Simulation summary

With HSE06, we obtain for HfZrIn (I4mm) a unit cell volume (6 atoms) of 134.8 Å³.
With rVV10, we obtain for AlGa3Ge4Se4 (Pm) a unit cell volume of 304.7 Å³ and a number of formula units Z of 1.
Calculations on Li₆S₂Se (I4/mmm) with HISS yield a unit cell volume of 288.2 Å³, a number of formula units Z of 2 and a volume per atom of 16.01 Å³.
Calculations on Sr₂Zn₄In₃Sn (P-4m2) with r2SCAN yield a unit cell volume of 240.3 Å³, a number of formula units Z of 1 and a volume per atom of 24.03 Å³.
With PBEsol, we obtain for Ba₂BiVO₆ (I4/m) a unit cell volume of 292.3 Å³, a number of atoms in the cell of 20 and a volume per atom of 14.62 Å³.
Calculations on Ba₆P₂TeBr₃ (C2/m) with r²SCAN+rVV10 yield a unit cell volume of 898.8 Å³ and a number of formula units Z of 2.
With RPBE, we obtain for CdMg₂O₃ (P3m1) a unit cell volume (6 atoms) of 84.89 Å³ and a volume per atom of 14.15 Å³.
With r²SCAN+rVV10, we obtain for Zr₄TaAl (Amm2) a unit cell volume (Z = 2) of 248.3 Å³.
With r²SCAN-L, we obtain for W₄TaN₅ (P-6m2) a unit cell volume (10 atoms) of 104.6 Å³.
With r2SCAN, we obtain for AlIn3P4 (Pm-3m) a unit cell volume of 157.9 Å³ and a number of formula units Z of 1.
With PBEsol, we obtain for PtHgS₂ (P3m1) a unit cell volume (4 atoms) of 90.33 Å³.
Calculations on Fe9Ge (C2/m) with r2SCAN yield a unit cell volume (Z = 2) of 236.0 Å³.
With r2SCAN, we obtain for CdSc₂SnO₆ (P-6m2) a unit cell volume of 131.9 Å³ and a number of atoms in the cell of 10.
With r2SCAN, we obtain for TiBeB (P6₃/mmc) a unit cell volume of 58.08 Å³ and a number of atoms in the cell of 6.
Calculations on LiB13C2 (Imma) with r2SCAN yield a unit cell volume of 491.5 Å³ and a number of atoms in the cell of 64.
With PBE, we obtain for Au (Fm-3m) a unit cell volume of 71.66 Å³ and a number of atoms in the cell of 4.